At the r2SCAN+U+rVV10 level, MnHfF6 (space group C2/m) shows a valence band edge splitting ΔE_v between spin channels of 2.78 eV and an energy separation between the spin-up and spin-down conduction band minima of 0.30 eV.